Within r2SCAN+rVV10 with HSE06 band edges, Te vacancy in Zn4TeSe3 [R3m] (in the growth that favours it most) is found to have a formation energy with Fermi level at valence band top (charge +2) of 1.02 eV, a formation energy with Fermi level at valence band top (charge +1) of 1.66 eV, a formation energy with Fermi level at valence band top (charge 0) of 1.22 eV, a formation energy with Fermi level at valence band top (charge -1) of 2.69 eV and a formation energy with Fermi level at valence band top (charge -2) of 3.84 eV.